Computed values

BaZrTe3 (space group Cmmm); DFT (r2SCAN); density of states within about 0.2 eV of the Fermi level: 0.064 states/eV per atom
trigonal Ca₂Au₃ (space group P3̄m1, No. 164); hybrid DFT (HSE06); density of states within about 0.2 eV of the Fermi level: 0.304 states/eV per atom; elastic constant C11: 49.74 GPa; elastic constant C12: 42.55 GPa; elastic constant C13: 28.25 GPa; elastic constant C33: 87.82 GPa; elastic constant C44: 1.49 GPa